DFT results

Q: What does HSE06 give for C16H10AgClN4O6 (space group P-1)?
A: The theoretical min. direct gap is 3.51 eV and the theoretical energy gap including spin-orbit interaction is 3.46 eV.